When YAl3C3 [P63/mmc] is calculated with r2SCAN+rVV10, the density is 3.92 g/cm³, the energy above competing phases is -82 meV/atom and the cohesive energy is 5.98 eV/atom.
We ran PBE+U on CoCrVO5 [C2/c] and found that its density is 4.11 g/cm³.
When BaTa2O3(AsO4)2 [R32, rhombohedral] is calculated with DFT-r2SCAN, the magnetic moment is 0.00 μB per atom.
When high quartz (silica) (+1.5% biaxial strain parallel to (0001), zero out-of-plane strain) is calculated with DFT-PBEsol, the energy relative to the unstrained cell is 5.275 meV/atom and the mean in-plane stress, positive in tension is 4.109 GPa.
When CrOsO4 [P21/c, monoclinic] is calculated with r2SCAN+U, the magnetic moment is 0.00 μB per atom.
We ran DFT-HSE06 on Rb2PbZnF6 [Fm-3m, cubic] and found that its calculated band gap is 5.49 eV.
When Sn3BrF5 [P21/c, monoclinic] is calculated with DFT-r2SCAN, the calculated band gap is 3.41 eV.
We ran DFT-r2SCAN on K3NbS4 [I-43m] and found that its magnetic moment is 0.00 μB per atom.
We ran rev-vdW-DF2 on Zr2Te3I [P3m1, trigonal] and found that its formation energy is -0.89 eV per atom.
When Li3Ag2H2 [R-3m, rhombohedral] is calculated with DFT-r2SCAN, the width of the clear window above the lowest plasmon is 0.10 eV, the width of the hyperbolic range of photon energy is 1.56 eV, the chroma C* is 4, the lightness L* is 84, the redness a* is -1 and the yellowness b* is 4.
We ran DFT-r2SCAN on GdAl4 [I4/mmm, tetragonal] and found that its magnetic moment is 0.00 μB per atom.
Experimentally, CdS (hexagonal, P63mc) has a linear thermal expansion coefficient of 4 10⁻⁶/K (300 K). We ran DFT-PBEsol on zinc-blende CdS [F-43m] (remark: doubtful) and found that its mean linear thermal expansion coefficient at 300 K is 3.744 10⁻⁶/K.